Crystal & Space group & Method & Result \\
\hline
Pb$_{2}$SnSeTe$_{2}$ & P$\bar{3}$m1, trigonal & DFT (PBEsol) & cell volume 185.6 Å³; number of atoms in the cell 6 \\
Hf2Ni2Sn & P63/mmc & r2SCAN meta-GGA & cell volume V (Z = 2) 182.7 Å³ \\
AlZnCuCa & R3m, rhombohedral & PET-OMAD-S (machine-learned potential) & unit cell volume (hexagonal axes) 235.1 Å³; number of formula units Z 3 \\
RuBeSi & I4mm, tetragonal & r2SCAN meta-GGA & unit-cell volume 66.82 Å³; number of formula units Z 2 \\